First-principles data

Calculations on Sn2SSe3 (space group Cm) with r2SCAN+D3(BJ) yield a volume of the unit cell of 385.1 Å³, a number of formula units Z of 2 and a volume per atom of 32.09 Å³.
Calculations on Mg2ScZrAu2Cu2 (space group P-4m2) with vdW-DF3-opt2 yield a volume of the unit cell (Z = 1) of 137.8 Å³.
Calculations on calcium chromium antimonide (CaCrSb) (space group Pnma) with r2SCAN+rVV10 yield a volume of the unit cell of 290.5 Å³ and a number of formula units Z of 4.
With r2SCAN, we obtain for intermetallic TiPd8 (space group I4/mmm) a volume of the unit cell (Z = 2) of 268.1 Å³.
With r2SCAN+rVV10, we obtain for C10H22Cl4N2Pt (space group P21/c) a volume of the unit cell of 719.9 Å³ and a number of formula units Z of 2.
With r2SCAN, we obtain for SrEuGa4H4 (space group P-3m1) a volume of the unit cell of 151.9 Å³ and a number of formula units Z of 1.
Calculations on iron monoaluminide (space group Pm-3m) with r2SCAN yield a volume of the unit cell of 23.17 Å³ and a number of atoms in the cell of 2.
With r2SCAN, we obtain for lithium silicide (Li6Si) (space group R-3m) a volume of the unit cell (hexagonal axes, 21 atoms) of 349.6 Å³.
With PBEsol, we obtain for SrSiSb (space group R3) a volume of the unit cell (hexagonal axes) of 1047 Å³ and a number of atoms in the cell of 36.
With r2SCAN+rVV10, we obtain for KTl2AsCl6 (space group C2/m) a volume of the unit cell (40 atoms) of 1201 Å³.
With r2SCAN+D3, we obtain for A15 niobium-tin a volume of the unit cell of 146.8 Å³ and a number of formula units Z of 2.
Calculations on intermetallic Sc5SnBi4 (space group I4/m) with PET-MAD-S 1.6 (machine-learned potential) yield a volume of the unit cell of 536.1 Å³ and a number of atoms in the cell of 20.
With r2SCAN, we obtain for potassium lithium bromide (KLi4Br5) (space group Cc) a volume of the unit cell of 1136 Å³ and a number of formula units Z of 4.
Calculations on Al3In3Sb4As2 (space group P3m1) with SG4 yield a volume of the unit cell of 354.3 Å³, a number of formula units Z of 1 and a volume per atom of 29.53 Å³.
Calculations on palladium selenide (Pd7Se4) (space group P21212) with r2SCAN yield a volume of the unit cell (Z = 2) of 386.5 Å³.
Calculations on CsClF2 (space group Pnnm) with r2SCAN yield a volume of the unit cell (8 atoms) of 211.2 Å³ and a volume per atom of 26.40 Å³.
Calculations on calcite calcium carbonate (space group R-3c) with HSE06 yield a volume of the unit cell (hexagonal axes, Z = 6) of 372.0 Å³ and a volume per atom of 12.40 Å³.
With rSCAN, we obtain for KNa2As (space group Fm-3m) a volume of the unit cell of 395.8 Å³ and a number of formula units Z of 4.
Calculations on TlCrGeSe3 (space group P21/m) with r2SCAN+rVV10 yield a volume of the unit cell (12 atoms) of 295.8 Å³.
With HSE06+D3(BJ), we obtain for C6H12Te2 (space group P-1) a volume of the unit cell (Z = 2) of 452.8 Å³ and a volume per atom of 11.32 Å³.
Calculations on AgCu2S2O10 (space group C2/m) with PBEsol yield a volume of the unit cell of 363.0 Å³ and a number of formula units Z of 2.
Calculations on magnesium vanadium selenide (MgVSe2) (space group R-3m) with r2SCAN yield a volume of the unit cell (hexagonal axes, Z = 3) of 235.9 Å³.
Calculations on La2PtCu3 (space group Pmm2) with HISS yield a volume of the unit cell (6 atoms) of 130.0 Å³ and a volume per atom of 21.67 Å³.
Calculations on MnFe2SiGe (space group Pmma) with PET-OMat-S (machine-learned potential) yield a volume of the unit cell (10 atoms) of 127.4 Å³ and a volume per atom of 12.74 Å³.
Calculations on tin sesquisulfide (space group R-3) with rev-vdW-DF2 yield a volume of the unit cell (hexagonal axes, Z = 6) of 750.6 Å³.
With HSE06, we obtain for intermetallic MgAgPdAu (space group Pmmm) a volume of the unit cell of 66.16 Å³ and a number of formula units Z of 1.
With SevenNet-l3i5 (machine-learned potential), we obtain for intermetallic CoAg (space group P-6m2) a volume of the unit cell of 29.18 Å³ and a number of atoms in the cell of 2.
With r2SCAN, we obtain for A-site-ordered perovskite YCu3Fe4O12 a volume of the unit cell (Z = 2) of 386.0 Å³.
With r2SCAN+rVV10, we obtain for LiCd2Zn2AlS6 (space group P1) a volume of the unit cell of 253.4 Å³ and a number of formula units Z of 1.
With r2SCAN+rVV10, we obtain for AlIrCl6 (space group Fdd2) a volume of the unit cell of 1399 Å³ and a number of atoms in the cell of 64.
With HSE06, we obtain for CdZnSi2As4 (space group I-4) a volume of the unit cell of 365.0 Å³, a number of atoms in the cell of 16 and a volume per atom of 22.81 Å³.
With r2SCAN, we obtain for Ba2FeWO8 (space group I-4) a volume of the unit cell (24 atoms) of 391.2 Å³.